{"compound": "YAgAu2Zn2", "space_group": "P-3m1", "method": "r2SCAN", "magnitude of CQ(Zn) [MHz]": 17.1, "highest ν_NQR(Zn) [MHz]": 5.14}
{"compound": "Ce2SbS5Br", "space_group": "P21/c", "method": "r2SCAN", "magnitude of CQ(Br) [MHz]": 18.6, "highest ν_NQR(Br) [MHz]": 9.64}
{"compound": "C14H2F10N2", "space_group": "P21/c", "method": "r2SCAN+rVV10", "magnitude of CQ(N) [MHz]": 5.10, "highest ν_NQR(N) [MHz]": 3.92}
{"compound": "Cs2BeSe2", "space_group": "Cmmm", "method": "r2SCAN+rVV10", "magnitude of CQ(Be) [MHz]": 1.65, "highest ν_NQR(Be) [MHz]": 0.827, "principal EFG component Vzz at the Se site [×10²¹ V/m²]": 4.69, "asymmetry parameter η of the Se EFG tensor": 0.38}
{"compound": "Cs2KAu3As2", "space_group": "R-3m", "method": "r2SCAN+rVV10", "magnitude of CQ(K) [MHz]": 2.09, "highest ν_NQR(K) [MHz]": 1.04, "principal EFG component Vzz at the As site [×10²¹ V/m²]": -1.70, "asymmetry parameter η of the As EFG tensor": 0.00, "magnitude of CQ(As) [MHz]": 12.8, "highest ν_NQR(As) [MHz]": 6.38}
{"compound": "HfZr2IrAu2Al3", "space_group": "Amm2", "method": "r2SCAN", "magnitude of CQ(Zr) [MHz]": 19.9, "highest ν_NQR(Zr) [MHz]": 5.65}
{"compound": "CsLiTlCl3", "space_group": "P21/m", "method": "r2SCAN+rVV10", "magnitude of CQ(Li) [MHz]": 0.073, "highest ν_NQR(Li) [MHz]": 0.040, "principal EFG component Vzz at the Tl site [×10²¹ V/m²]": -5.90, "asymmetry parameter η of the Tl EFG tensor": 0.44}
{"compound": "Zr3In3Al2", "space_group": "P-62m", "method": "r2SCAN", "magnitude of CQ(In) [MHz]": 151, "highest ν_NQR(In) [MHz]": 25.2, "principal EFG component Vzz at the Al site [×10²¹ V/m²]": 0.55, "asymmetry parameter η of the Al EFG tensor": 0.00, "magnitude of CQ(Al) [MHz]": 1.96, "highest ν_NQR(Al) [MHz]": 0.587}
{"compound": "Pr2NiZrO6", "space_group": "P21/c", "method": "r2SCAN+U", "magnitude of CQ(Zr) [MHz]": 7.23, "highest ν_NQR(Zr) [MHz]": 1.98}
{"compound": "La5Bi2Sb2", "space_group": "Cmce", "method": "r2SCAN+rVV10", "magnitude of CQ(Sb) [MHz]": 68.6, "highest ν_NQR(Sb) [MHz]": 18.7}
{"compound": "MnNi2Pt6", "space_group": "C2/m", "method": "r2SCAN", "magnitude of CQ(Ni) [MHz]": 18.6, "highest ν_NQR(Ni) [MHz]": 9.37}
{"compound": "MgHf2C", "space_group": "R-3m", "method": "r2SCAN", "magnitude of CQ(Hf) [MHz]": 1323, "highest ν_NQR(Hf) [MHz]": 283, "principal EFG component Vzz at the C site [×10²¹ V/m²]": 0.19, "asymmetry parameter η of the C EFG tensor": 0.00}
{"compound": "stannite copper magnesium tin sulfide", "method": "r2SCAN", "magnitude of CQ(Mg) [MHz]": 1.03, "highest ν_NQR(Mg) [MHz]": 0.308, "principal EFG component Vzz at the Sn site [×10²¹ V/m²]": 0.25, "asymmetry parameter η of the Sn EFG tensor": 0.00, "principal EFG component Vzz at the S site [×10²¹ V/m²]": 11.7, "asymmetry parameter η of the S EFG tensor": 0.16}
{"compound": "Ti2PdPtAl2", "space_group": "P-6m2", "method": "r2SCAN", "magnitude of CQ(Pd) [MHz]": 140, "highest ν_NQR(Pd) [MHz]": 42.1}
{"compound": "LaBiO4", "space_group": "P21/c", "method": "r2SCAN", "magnitude of CQ(Bi) [MHz]": 117, "highest ν_NQR(Bi) [MHz]": 19.3}
{"compound": "Ca2LaNi4In2", "space_group": "C2/m", "method": "r2SCAN", "magnitude of CQ(La) [MHz]": 28.1, "highest ν_NQR(La) [MHz]": 5.91, "principal EFG component Vzz at the In site [×10²¹ V/m²]": 19.0, "asymmetry parameter η of the In EFG tensor": 0.17, "magnitude of CQ(In) [MHz]": 355, "highest ν_NQR(In) [MHz]": 59.1}
{"compound": "LaNi2Cu4", "space_group": "I4/mmm", "method": "r2SCAN", "magnitude of CQ(Ni) [MHz]": 2.70, "highest ν_NQR(Ni) [MHz]": 1.35, "principal EFG component Vzz at the Cu site [×10²¹ V/m²]": 5.47, "asymmetry parameter η of the Cu EFG tensor": 0.93, "magnitude of CQ(Cu) [MHz]": 29.1, "highest ν_NQR(Cu) [MHz]": 16.5}
{"compound": "MgMoF5", "space_group": "P21/c", "method": "r2SCAN+U", "magnitude of CQ(Mo) [MHz]": 4.48, "highest ν_NQR(Mo) [MHz]": 1.33}
{"compound": "RbLiYCl5", "space_group": "C2/c", "method": "r2SCAN+rVV10", "magnitude of CQ(Li) [MHz]": 0.033, "highest ν_NQR(Li) [MHz]": 0.019, "principal EFG component Vzz at the Y site [×10²¹ V/m²]": 2.82, "asymmetry parameter η of the Y EFG tensor": 0.37}
{"compound": "MgZrZn", "space_group": "I4mm", "method": "r2SCAN", "magnitude of CQ(Zr) [MHz]": 8.47, "highest ν_NQR(Zr) [MHz]": 2.54, "principal EFG component Vzz at the Zn site [×10²¹ V/m²]": -1.17, "asymmetry parameter η of the Zn EFG tensor": 0.00, "magnitude of CQ(Zn) [MHz]": 3.45, "highest ν_NQR(Zn) [MHz]": 1.03}
{"compound": "Ca12Cu6Al", "space_group": "Im-3", "method": "r2SCAN", "magnitude of CQ(Cu) [MHz]": 17.2, "highest ν_NQR(Cu) [MHz]": 8.62, "principal EFG component Vzz at the Al site [×10²¹ V/m²]": 0.00}
{"compound": "BaMg2AuIn", "space_group": "I4mm", "method": "r2SCAN", "magnitude of CQ(Mg) [MHz]": 1.45, "highest ν_NQR(Mg) [MHz]": 0.433, "principal EFG component Vzz at the In site [×10²¹ V/m²]": -0.37, "asymmetry parameter η of the In EFG tensor": 0.00, "magnitude of CQ(In) [MHz]": 6.98, "highest ν_NQR(In) [MHz]": 1.16}
{"compound": "Nb2Cu3Zn", "space_group": "P63/mmc", "method": "r2SCAN", "magnitude of CQ(Cu) [MHz]": 7.67, "highest ν_NQR(Cu) [MHz]": 4.23, "principal EFG component Vzz at the Zn site [×10²¹ V/m²]": 1.11, "asymmetry parameter η of the Zn EFG tensor": 0.00, "magnitude of CQ(Zn) [MHz]": 3.26, "highest ν_NQR(Zn) [MHz]": 0.979}
{"compound": "BaScP", "space_group": "P4/nmm", "method": "r2SCAN+rVV10", "magnitude of CQ(Sc) [MHz]": 0.765, "highest ν_NQR(Sc) [MHz]": 0.164, "principal EFG component Vzz at the P site [×10²¹ V/m²]": 1.31, "asymmetry parameter η of the P EFG tensor": 0.00}
{"compound": "ZnCo2SbO6", "space_group": "P1", "method": "r2SCAN+U", "magnitude of CQ(Sb) [MHz]": 72.1, "highest ν_NQR(Sb) [MHz]": 21.2}
{"compound": "CsSb(SO4)2", "space_group": "P212121", "method": "r2SCAN", "magnitude of CQ(Sb) [MHz]": 320, "highest ν_NQR(Sb) [MHz]": 95.7}
{"compound": "Sr2Pd3Sb2", "space_group": "P21/c", "method": "r2SCAN+rVV10", "magnitude of CQ(Sb) [MHz]": 310, "highest ν_NQR(Sb) [MHz]": 91.3}
{"compound": "Sr4ZnGa", "space_group": "P-1", "method": "r2SCAN", "magnitude of CQ(Ga) [MHz]": 17.1, "highest ν_NQR(Ga) [MHz]": 9.19}
{"compound": "MnNpO4(OH)2", "space_group": "P-1", "method": "r2SCAN+U", "magnitude of CQ(H) [MHz]": 0.282, "highest ν_NQR(H) [MHz]": 0.217}
{"compound": "Ca2CoRh2Ir2B4", "space_group": "Fmmm", "method": "r2SCAN", "magnitude of CQ(B) [MHz]": 0.762, "highest ν_NQR(B) [MHz]": 0.415}
{"compound": "CsRb2CrF6", "space_group": "P-1", "method": "r2SCAN+U", "magnitude of CQ(Rb) [MHz]": 8.38, "highest ν_NQR(Rb) [MHz]": 4.76, "principal EFG component Vzz at the Cr site [×10²¹ V/m²]": 0.159, "asymmetry parameter η of the Cr EFG tensor": 0.68, "magnitude of CQ(Cr) [MHz]": 0.575, "highest ν_NQR(Cr) [MHz]": 0.309}
{"compound": "Na2Mn3Br6Cl2", "space_group": "R-3m", "method": "r2SCAN+U+rVV10", "magnitude of CQ(Mn) [MHz]": 6.35, "highest ν_NQR(Mn) [MHz]": 1.80, "principal EFG component Vzz at the Br site [×10²¹ V/m²]": -13.4, "asymmetry parameter η of the Br EFG tensor": 0.02, "magnitude of CQ(Br) [MHz]": 99.9, "highest ν_NQR(Br) [MHz]": 49.9}